First-principles data

chalcopyrite magnesium germanium phosphide, free carriers (electrons) by PBEsol on HSE06 bands with spin–orbit coupling → conductivity effective mass along a at room temperature 0.35 m₀, inertial (conductivity) effective mass parallel to c at room temperature 0.45 m₀
rhombohedral molybdenum disulphide, free carriers (electrons) by PBEsol on HSE06 bands with spin–orbit coupling (remark: The mobility isn't shown to be converged with the carriers' mesh of wavevectors; Its two meshes differ by a factor of 1.5 or more, so the mobility and what follows from it may be far off; The power factor isn't converged with the carriers' mesh of wavevectors) → conductivity effective mass along a at room temperature 0.43 m₀, inertial (conductivity) effective mass parallel to c at room temperature 13 m₀